DFT results

HSE gives mobile electrons in Bi2 I1 O4 Sm1 [P4/mmm, tetragonal] a Seebeck coefficient at 600 K and a carrier concentration of 1e+18 cm⁻³ of -409 uV/K, a Seebeck coefficient at 600 K and a carrier concentration of 1e+19 cm⁻³ of -218 uV/K and a Seebeck coefficient at 600 K and a carrier concentration of 1e+20 cm⁻³ of -75 uV/K.

r2SCAN + spin-orbit coupling gives electrons in BaHf(AsO4)2 [C2/m] a Seebeck coefficient at 600 K and a carrier concentration of 1e+18 cm⁻³ of -637 uV/K, a Seebeck coefficient at 600 K and a carrier concentration of 1e+19 cm⁻³ of -439 uV/K, a Seebeck coefficient at 600 K and a carrier concentration of 1e+20 cm⁻³ of -245 uV/K and a Seebeck coefficient at 600 K and a carrier concentration of 1e+21 cm⁻³ of -74 uV/K.

r2SCAN + spin-orbit coupling predicts that p-type transport in anti-K2NiF4-type Ba4Bi2O (remark: The undoped crystal's own electrons and holes change the coefficient by 10 μV/K or more up to 10¹⁸ per cm³ at 600 K and up to 10¹⁹ at 900 K, and the second set's often at heavier doping and lower temperature too. Those values hang on the gap, and on giving electrons and holes the same relaxation time. r2SCAN usually makes a gap too narrow. HSE06 gives these bands a gap of 0.48 eV) has a Seebeck coefficient at 600 K and a carrier concentration of 1e+18 cm⁻³ of 328 uV/K, a Seebeck coefficient at 600 K and a carrier concentration of 1e+19 cm⁻³ of 254 uV/K, a Seebeck coefficient at 600 K and a carrier concentration of 1e+20 cm⁻³ of 97 uV/K and a Seebeck coefficient at 600 K and a carrier concentration of 1e+21 cm⁻³ of 43 uV/K.

HSE06 + spin-orbit coupling predicts that electrons in β-Ag2Te [P21/c] has a Seebeck coefficient at 600 K and a carrier concentration of 1e+18 cm⁻³ of -20 uV/K and a Seebeck coefficient at 600 K and a carrier concentration of 1e+19 cm⁻³ of -55 uV/K.

r2SCAN + spin-orbit coupling gives p-type transport in magnesium cadmium zinc selenide Mg2CdZn2Se5 [Imm2, orthorhombic] a Seebeck coefficient at 600 K and a carrier concentration of 1e+18 cm⁻³ of 582 uV/K, a Seebeck coefficient at 600 K and a carrier concentration of 1e+19 cm⁻³ of 384 uV/K, a Seebeck coefficient at 600 K and a carrier concentration of 1e+20 cm⁻³ of 193 uV/K and a Seebeck coefficient at 600 K and a carrier concentration of 1e+21 cm⁻³ of 74 uV/K.

r2SCAN + spin-orbit coupling predicts that p-type transport in As4 Hf2 Ni1 Pd3 Zr1 [Pm, monoclinic] (remark: The undoped crystal's own electrons and holes change the coefficient by 10 μV/K or more up to 10²⁰ per cm³ at 300 K, up to 10²¹ at 600 K and up to 10²¹ at 900 K, and the second set's often at heavier doping and lower temperature too. Those values, of which some even have their sign reversed, hang on the overlap, and on giving electrons and holes the same relaxation time. r2SCAN can close a real gap. HSE06 gives these bands no gap) has a Seebeck coefficient at 600 K and a carrier concentration of 1e+18 cm⁻³ of 3 uV/K, a Seebeck coefficient at 600 K and a carrier concentration of 1e+19 cm⁻³ of 3 uV/K, a Seebeck coefficient at 600 K and a carrier concentration of 1e+20 cm⁻³ of 10 uV/K and a Seebeck coefficient at 600 K and a carrier concentration of 1e+21 cm⁻³ of 41 uV/K.

HSE06 + spin-orbit coupling predicts that mobile electrons in calcium magnesium copper phosphide Ca2Mg2CuP3 [P63/mmc, hexagonal] has a Seebeck coefficient at 600 K and a carrier concentration of 1e+18 cm⁻³ of -582 uV/K, a Seebeck coefficient at 600 K and a carrier concentration of 1e+19 cm⁻³ of -385 uV/K, a Seebeck coefficient at 600 K and a carrier concentration of 1e+20 cm⁻³ of -196 uV/K and a Seebeck coefficient at 600 K and a carrier concentration of 1e+21 cm⁻³ of -69 uV/K.

HSE06 + spin-orbit coupling gives mobile electrons in hafnium trisulfide [P21/m, monoclinic] a Seebeck coefficient at 600 K and a carrier concentration of 1e+18 cm⁻³ of -588 uV/K, a Seebeck coefficient at 600 K and a carrier concentration of 1e+19 cm⁻³ of -390 uV/K, a Seebeck coefficient at 600 K and a carrier concentration of 1e+20 cm⁻³ of -193 uV/K and a Seebeck coefficient at 600 K and a carrier concentration of 1e+21 cm⁻³ of -62 uV/K.

r2SCAN + spin-orbit coupling gives mobile electrons in calcium titanium oxide Ca2Ti7O16 [R-3, rhombohedral] (remark: The electrons are so heavy that they may hop rather than move in bands, which the calculation assumes) a Seebeck coefficient at 600 K and a carrier concentration of 1e+18 cm⁻³ of -857 uV/K, a Seebeck coefficient at 600 K and a carrier concentration of 1e+19 cm⁻³ of -659 uV/K, a Seebeck coefficient at 600 K and a carrier concentration of 1e+20 cm⁻³ of -460 uV/K and a Seebeck coefficient at 600 K and a carrier concentration of 1e+21 cm⁻³ of -261 uV/K.

r2SCAN + spin-orbit coupling gives p-type transport in calcium chromium nitride Ca3CrN4 [Pnma, orthorhombic] a Seebeck coefficient at 600 K and a carrier concentration of 1e+18 cm⁻³ of 683 uV/K, a Seebeck coefficient at 600 K and a carrier concentration of 1e+19 cm⁻³ of 485 uV/K, a Seebeck coefficient at 600 K and a carrier concentration of 1e+20 cm⁻³ of 289 uV/K and a Seebeck coefficient at 600 K and a carrier concentration of 1e+21 cm⁻³ of 114 uV/K.

HSE06 + spin-orbit coupling predicts that p-type transport in Bi4 Se1 Te5 [C2/m, monoclinic] has a Seebeck coefficient at 600 K and a carrier concentration of 1e+18 cm⁻³ of -31 uV/K, a Seebeck coefficient at 600 K and a carrier concentration of 1e+19 cm⁻³ of -31 uV/K, a Seebeck coefficient at 600 K and a carrier concentration of 1e+20 cm⁻³ of -23 uV/K and a Seebeck coefficient at 600 K and a carrier concentration of 1e+21 cm⁻³ of 38 uV/K.

r2SCAN + spin-orbit coupling predicts that holes in cotunnite-type PbBr2 [Pnma] has a Seebeck coefficient at 600 K and a carrier concentration of 1e+18 cm⁻³ of 818 uV/K, a Seebeck coefficient at 600 K and a carrier concentration of 1e+19 cm⁻³ of 620 uV/K, a Seebeck coefficient at 600 K and a carrier concentration of 1e+20 cm⁻³ of 422 uV/K and a Seebeck coefficient at 600 K and a carrier concentration of 1e+21 cm⁻³ of 223 uV/K.

r2SCAN + spin-orbit coupling gives mobile electrons in Na2MgAlF7 weberite a Seebeck coefficient at 600 K and a carrier concentration of 1e+18 cm⁻³ of -512 uV/K, a Seebeck coefficient at 600 K and a carrier concentration of 1e+19 cm⁻³ of -316 uV/K and a Seebeck coefficient at 600 K and a carrier concentration of 1e+20 cm⁻³ of -138 uV/K.

HSE06 + spin-orbit coupling predicts that electrons in Pt2SeS3 [C2/m] has a Seebeck coefficient at 600 K and a carrier concentration of 1e+18 cm⁻³ of -666 uV/K, a Seebeck coefficient at 600 K and a carrier concentration of 1e+19 cm⁻³ of -469 uV/K, a Seebeck coefficient at 600 K and a carrier concentration of 1e+20 cm⁻³ of -276 uV/K and a Seebeck coefficient at 600 K and a carrier concentration of 1e+21 cm⁻³ of -111 uV/K.

r2SCAN + spin-orbit coupling gives mobile electrons in copper(I) tetrabromoaluminate [P-42c, tetragonal] a Seebeck coefficient at 600 K and a carrier concentration of 1e+18 cm⁻³ of -442 uV/K, a Seebeck coefficient at 600 K and a carrier concentration of 1e+19 cm⁻³ of -249 uV/K and a Seebeck coefficient at 600 K and a carrier concentration of 1e+20 cm⁻³ of -91 uV/K.

r2SCAN + spin-orbit coupling gives holes in Ag2W2O7 [P-1] a Seebeck coefficient at 600 K and a carrier concentration of 1e+18 cm⁻³ of 734 uV/K, a Seebeck coefficient at 600 K and a carrier concentration of 1e+19 cm⁻³ of 536 uV/K, a Seebeck coefficient at 600 K and a carrier concentration of 1e+20 cm⁻³ of 338 uV/K and a Seebeck coefficient at 600 K and a carrier concentration of 1e+21 cm⁻³ of 140 uV/K.

r2SCAN + spin-orbit coupling gives mobile electrons in bismuth tantalate [Pnc2, orthorhombic] a Seebeck coefficient at 600 K and a carrier concentration of 1e+18 cm⁻³ of -728 uV/K, a Seebeck coefficient at 600 K and a carrier concentration of 1e+19 cm⁻³ of -530 uV/K, a Seebeck coefficient at 600 K and a carrier concentration of 1e+20 cm⁻³ of -332 uV/K and a Seebeck coefficient at 600 K and a carrier concentration of 1e+21 cm⁻³ of -145 uV/K.

r2SCAN + spin-orbit coupling gives p-type transport in Al2 As2 Ca1 O7 [R32, rhombohedral] (remark: The holes are so heavy that they may hop rather than move in bands, which the calculation assumes) a Seebeck coefficient at 600 K and a carrier concentration of 1e+18 cm⁻³ of 868 uV/K, a Seebeck coefficient at 600 K and a carrier concentration of 1e+19 cm⁻³ of 670 uV/K, a Seebeck coefficient at 600 K and a carrier concentration of 1e+20 cm⁻³ of 471 uV/K and a Seebeck coefficient at 600 K and a carrier concentration of 1e+21 cm⁻³ of 272 uV/K.

r2SCAN + spin-orbit coupling predicts that electrons in Ag2BiO3 [Pnn2] (remark: The undoped crystal's own electrons and holes change the coefficient by 10 μV/K or more up to 10¹⁹ per cm³ at 900 K, and the second set's often at heavier doping and lower temperature too. Those values, of which some even have their sign reversed, hang on the gap, and on giving electrons and holes the same relaxation time. r2SCAN usually makes a gap too narrow. HSE06 gives these bands a gap of 1.50 eV) has a Seebeck coefficient at 600 K and a carrier concentration of 1e+18 cm⁻³ of -718 uV/K, a Seebeck coefficient at 600 K and a carrier concentration of 1e+19 cm⁻³ of -527 uV/K, a Seebeck coefficient at 600 K and a carrier concentration of 1e+20 cm⁻³ of -329 uV/K and a Seebeck coefficient at 600 K and a carrier concentration of 1e+21 cm⁻³ of -136 uV/K.

HSE06 + spin-orbit coupling gives electrons in C6H18O8P2Zn [C2/c] a Seebeck coefficient at 600 K and a carrier concentration of 1e+18 cm⁻³ of -620 uV/K, a Seebeck coefficient at 600 K and a carrier concentration of 1e+19 cm⁻³ of -421 uV/K, a Seebeck coefficient at 600 K and a carrier concentration of 1e+20 cm⁻³ of -225 uV/K and a Seebeck coefficient at 600 K and a carrier concentration of 1e+21 cm⁻³ of -49 uV/K.

r2SCAN + spin-orbit coupling predicts that holes in HgAu2F8 [P4/mcc] has a Seebeck coefficient at 600 K and a carrier concentration of 1e+18 cm⁻³ of 815 uV/K, a Seebeck coefficient at 600 K and a carrier concentration of 1e+19 cm⁻³ of 616 uV/K, a Seebeck coefficient at 600 K and a carrier concentration of 1e+20 cm⁻³ of 419 uV/K and a Seebeck coefficient at 600 K and a carrier concentration of 1e+21 cm⁻³ of 226 uV/K.

r2SCAN + spin-orbit coupling gives electrons in YbAuSb [P63mc] (remark: The undoped crystal's own electrons and holes change the coefficient by 10 μV/K or more up to 10²¹ per cm³ at 300 K, up to 10²¹ at 600 K and up to 10²¹ at 900 K, and the second set's often at heavier doping and lower temperature too. Those values hang on the overlap, and on giving electrons and holes the same relaxation time. r2SCAN can close a real gap) a Seebeck coefficient at 600 K and a carrier concentration of 1e+18 cm⁻³ of -102 uV/K, a Seebeck coefficient at 600 K and a carrier concentration of 1e+19 cm⁻³ of -102 uV/K, a Seebeck coefficient at 600 K and a carrier concentration of 1e+20 cm⁻³ of -101 uV/K and a Seebeck coefficient at 600 K and a carrier concentration of 1e+21 cm⁻³ of -88 uV/K.

HSE06 + spin-orbit coupling gives p-type transport in strontium carbide Sr2C3 [Fdd2, orthorhombic] a Seebeck coefficient at 600 K and a carrier concentration of 1e+18 cm⁻³ of 664 uV/K, a Seebeck coefficient at 600 K and a carrier concentration of 1e+19 cm⁻³ of 466 uV/K, a Seebeck coefficient at 600 K and a carrier concentration of 1e+20 cm⁻³ of 273 uV/K and a Seebeck coefficient at 600 K and a carrier concentration of 1e+21 cm⁻³ of 107 uV/K.

HSE06 + spin-orbit coupling predicts that mobile electrons in bismuth indium telluride Bi3InTe6 [R3m, rhombohedral] has a Seebeck coefficient at 600 K and a carrier concentration of 1e+18 cm⁻³ of -46 uV/K, a Seebeck coefficient at 600 K and a carrier concentration of 1e+19 cm⁻³ of -81 uV/K and a Seebeck coefficient at 600 K and a carrier concentration of 1e+20 cm⁻³ of -94 uV/K.